Calculated properties

vdW-DF2 predicts that ordered MoP0.75As1.25 in Cm, no. 8 has a N(E) within ~0.4 eV of E_F of 0.365 states/eV per atom. MS-PBEl predicts that Y2Pd5SiGe in P4mm has a N(E) within ~0.4 eV of E_F of 0.353 states/eV per atom. DFT-LDA gives neutral Ga_i in Ba4Ga2O in P2_1/m, no. 11 (28-atom cell) a N(E) within ~0.4 eV of E_F of 0.659 states/eV per atom. DFT (PBEsol) predicts that Ta4NbPt in Amm2, no. 38 has a N(E) within ~0.4 eV of E_F of 0.804 states/eV per atom. r²SCAN+SOC predicts that TiPdCuIn in F-43m, no. 216 has a N(E) within ~0.4 eV of E_F of 0.494 states/eV per atom. r2SCAN meta-GGA predicts that Sr2Au7Zn in P-4m2 has a N(E) within ~0.4 eV of E_F of 0.373 states/eV per atom. DFT-LDA predicts that MgInVCl6 in P312, no. 149 has a N(E) within ~0.4 eV of E_F of 0.437 states/eV per atom, a spin polarization around the Fermi energy of 97.69 % and a highest spin moment of any atom of 2.036 Bohr magnetons. optB86b-vdW predicts that W2Ti2GeSi7 in P4mm, no. 99 has a N(E) within ~0.4 eV of E_F of 0.359 states/eV per atom. DFT-LDA predicts that O substituting for N (next to 3 Ca and 3 Nb) in Ca4HfNb3N8 in R-3m (12.5% O) has a N(E) within ~0.4 eV of E_F of 0.335 states/eV per atom. HSE06 hybrid DFT gives neutral Vac_Ir in HfIrGe in P6_3mc, no. 186 (36-atom cell) a N(E) within ~0.4 eV of E_F of 0.408 states/eV per atom. HISS predicts that Hf2NbSnS8 in P2/m, no. 10 has a N(E) within ~0.4 eV of E_F of 0.180 states/eV per atom. DFT (PBEsol) gives Pb substituting for In (3-fold site) in In2S in R-3m (1 in 16) a N(E) within ~0.4 eV of E_F of 0.358 states/eV per atom. DFT-LDA gives Au_Co in Heusler TaCo2Al (1 in 16) a N(E) within ~0.4 eV of E_F of 0.807 states/eV per atom, a spin polarization around the Fermi energy of -11.84 %, a M_tot per cell of 11.08 Bohr magnetons and a highest spin moment of any atom of 0.791 Bohr magnetons. rev-vdW-DF2 predicts that N_C (site 1 of 3) in Zr4NbC5 in R-3m, no. 166 (20% N) has a N(E) within ~0.4 eV of E_F of 0.254 states/eV per atom. r²SCAN+SOC gives neutral As_i in Th3P4-type Pa3As4 (28-atom cell) a N(E) within ~0.4 eV of E_F of 1.518 states/eV per atom. DFT (PBEsol) gives P_Ge (site 5 of 5) in Sn6CGe5 in P1, no. 1 (1 in 10) a N(E) within ~0.4 eV of E_F of 0.232 states/eV per atom. AM05 predicts that neutral Al_Rh (site 4 of 5) in Rh14CuAl in P4/mmm, no. 123 (32-atom cell) has a N(E) within ~0.4 eV of E_F of 1.251 states/eV per atom. HSE06 hybrid DFT predicts that Sb_Mn in theta-MnN (1 in 16) has a N(E) within ~0.4 eV of E_F of 0.175 states/eV per atom, a spin polarization around the Fermi energy of 22.19 %, a M_tot per cell of 3.216 Bohr magnetons and a highest spin moment of any atom of 4.142 Bohr magnetons. HSE06 hybrid DFT gives Pd5CuSn2 in Pbam a N(E) within ~0.4 eV of E_F of 0.307 states/eV per atom. DFT (PBEsol) predicts that N_O (next to 2 Sc, 1 V and 1 Zn) in ScZnVO4 in Imma, no. 74 (1 in 16) has a N(E) within ~0.4 eV of E_F of 0.329 states/eV per atom, a spin polarization around the Fermi energy of 77.59 %, a M_tot per cell of 6.871 Bohr magnetons and a highest spin moment of any atom of 1.524 Bohr magnetons. vdW-DF gives Co4Al5Si3 in P-43m, no. 215 a N(E) within ~0.4 eV of E_F of 0.683 states/eV per atom. HSE06 hybrid DFT predicts that SrNbP2O8 in C2/m, no. 12 has a N(E) within ~0.4 eV of E_F of 0.174 states/eV per atom. optB86b-vdW predicts that a neutral Pt vacancy in LaPtCu4 in F-43m (24-atom cell) has a N(E) within ~0.4 eV of E_F of 0.485 states/eV per atom. optB86b-vdW predicts that Hf2ZrV2Se10 in C2/m, no. 12 has a N(E) within ~0.4 eV of E_F of 0.507 states/eV per atom, a spin polarization around the Fermi energy of 66.32 % and a highest spin moment of any atom of 1.205 Bohr magnetons. r2SCAN meta-GGA gives Sr2Zn3CdGe2Si2 in C2, no. 5 a N(E) within ~0.4 eV of E_F of 0.188 states/eV per atom and a maximum zone-centre phonon frequency ω_max of the modelled cell of 338.6 cm^-1. DFT (PBEsol) gives Sb substituting for Ta in TaRe3S4Te4 in R3m (1 in 4) a N(E) within ~0.4 eV of E_F of 0.405 states/eV per atom. r2SCAN meta-GGA predicts that Mg2VRh5B2 in P4/mbm, no. 127 has a N(E) within ~0.4 eV of E_F of 0.333 states/eV per atom, a spin polarization around the Fermi energy of 31.24 % and a highest spin moment of any atom of 0.695 Bohr magnetons. BEEF-vdW gives Bi_Pb (site 1 of 2) in Pb2ZrNbO6 in R3m, no. 160 (1 in 8) (remark: doubtful: a missing or small moment may come from starting with too little spin, or none) a N(E) within ~0.4 eV of E_F of 0.162 states/eV per atom. HSE12s gives NiAu7 in I4/mmm, no. 139 a N(E) within ~0.4 eV of E_F of 0.274 states/eV per atom. TM gives Ti4InPb in Amm2 (1 + 1 superlattice) a N(E) within ~0.4 eV of E_F of 1.088 states/eV per atom. BEEF-vdW gives Hf3NbPd8 in Immm, no. 71 a N(E) within ~0.4 eV of E_F of 0.547 states/eV per atom. WC predicts that neutral Vac_Ta in TaRu5 in C2/c, no. 15 (36-atom cell) has a N(E) within ~0.4 eV of E_F of 1.049 states/eV per atom.